With r2SCAN, we obtain for InTi₃N₅ [P4/nmm] a conventional cell volume of 958.3 Å³ and a number of formula units Z of 8.

With PET-OMAD-S (machine-learned potential), we obtain for MgCdGe₂P₄ [I4̄] a conventional cell volume of 352.1 Å³, a number of atoms in the cell of 16 and a volume per atom of 22.01 Å³.

Calculations on Zr2InN3 [Immm] with MACE-MPA-0 (machine-learned potential) yield a conventional cell volume of 150.3 Å³ and a number of formula units Z of 2.

With PBE, we obtain for ordered Hf₀.₅Zr₀.₅O₂ [P4̄2₁m] a conventional cell volume (12 atoms) of 154.6 Å³ and a volume per atom of 12.89 Å³.